Computed values

Q: What does r2SCAN+rVV10 give for Ba3Nb2O7 in Cmmm?
A: The states at the Fermi level is 0.24 per eV per atom.

Q: What does r2SCAN+rVV10 give for RbTaSiS5 in P-1?
A: The distance to the next valence band is 0.05 eV.

Task: estimate the r2SCAN+U result for PdCr2O6 in Pnnm (temp. 300 K).
Answer: cubic forces at classical thermal displacements percent of harmonic 13, four phonon percent of heat carrying phonons scattering 2 and tunnelling percent of conductivity 1

Task: estimate the PBEsol result for In6PAs3Sb2 in P3m1.
Answer: shear modulus (Hill average) 22.92 GPa, Young's modulus (Hill average) 59.83 GPa, elastic constant C11 82.77 GPa, elastic constant C12 39.55 GPa, elastic constant C13 28.80 GPa and elastic constant C33 101.5 GPa

Task: estimate the r2SCAN result for SrAu10In2 in Fmmm.
Answer: unscreened plasma energy of free electrons 5.06 eV, least unscreened plasma energy over polarisations 4.41 eV, plasmonic quality −ε1/ε2 at 633 nm 1.2, sunlight absorbed by an opaque piece 27 %, daylight through a 10 nm film 31 % and width of hyperbolic range 0.00 eV

Task: estimate the r2SCAN + spin-orbit coupling result for C15H15F2NO3 in P-1.
Answer: valence spin splitting 0.00 meV, valence spin splitting coefficient α 0.00 eV Å, conduction spin splitting 0.00 meV and conduction spin splitting coefficient α 0.00 eV Å

Q: What does r2SCAN+rVV10 give for PdSe2 in Cmce?
A: The width of hyperbolic range is 0.00 eV and the mean interband ε2 from 800 to 2500 nm is 30.

Q: What does PET-OMAD-S (machine-learned potential) give for Rb2NaCaF6 in Fm-3m?
A: The lowest optical phonon at the zone centre (negative if imaginary) is -69.25 cm⁻¹.

Q: What does HSE06 give for InAsO4 in I4_1/amd?
A: The theoretical least direct gap is 3.86 eV and the theoretical band gap with spin-orbit coupling is 3.86 eV.

Task: estimate the r2SCAN+rVV10 result for SrZnPBr in R-3m.
Answer: mean electron mass 0.20 m_e

Task: estimate the r2SCAN+U result for Na2CuCrF7 in Pnma.
Answer: elastic constant (C44) 24.5 GPa, elastic constant (C55) 30.6 GPa and elastic constant (C66) 38.7 GPa

Q: What does r2SCAN give for BaNiAs2 in Cmcm?
A: The permittivity at 633 nm (ε1) is -1.6 and the permittivity at 633 nm (ε2) is 13.

Q: What does r2SCAN give for CoNi in P4/nmm?
A: The interband ε2 (0.5 eV) is 69, the interband ε2 (0.75 eV) is 52, the interband ε2 (1 eV) is 40, the interband ε2 (1.25 eV) is 29, the interband ε2 (1.5 eV) is 25 and the interband ε2 (2 eV) is 20.

Q: What does r2SCAN+rVV10 give for Ba3Ag2S4 in C2/m?
A: The elastic constant (C46) is 3.4 GPa.

Q: What does r2SCAN give for Al5O6(BO3) in Cmc21?
A: The mean on site force constant (Al) is 398 N/m, the mean on site force constant (B) is 661 N/m and the mean on site force constant (O) is 348 N/m.

Task: estimate the r2SCAN with HSE06 band edges result for a N antisite on the Si site in SrSi7N10 in Pc (crystallographic site 2a located at 0.65, 0.38, 0.28) (remark: further charges may be stable).
Answer: zero phonon line (electron capture at charge 0) 2.69 eV, relaxation energy (electron capture at charge 0) 0.90 eV, mean phonon energy (electron capture at charge 0) 81 meV, lower bound on the Huang Rhys factor (electron capture at charge 0) 11.1, classical barrier to nonradiative capture (electron capture at charge 0) 0.88 eV and emission peak if radiative (electron capture at charge 0) 1.79 eV